Ni5GeAs (space group P4/mmm) by r²SCAN => bulk modulus B0 192 GPa
LuCuO2 (space group P6_3/mmc) by r²SCAN => bulk modulus B0 136 GPa
Hg3(BO3)2 (space group R-3c) by r2SCAN+rVV10 => bulk modulus B0 52 GPa
BaMnGa2Ge (space group P4/mmm) by r²SCAN => bulk modulus B0 53 GPa
HfW2C3 (space group P-3m1) by SevenNet-l3i5 (machine-learned potential) => bulk modulus B0 324 GPa
CaFeIrSi2 (space group I-4m2) by r²SCAN => bulk modulus B0 123 GPa
Na2CoS2 (space group Ibam) by r²SCAN => bulk modulus B0 37 GPa
Sc2SeO (space group R-3m) by MACE-MPA-0 (machine-learned potential) => bulk modulus B0 91 GPa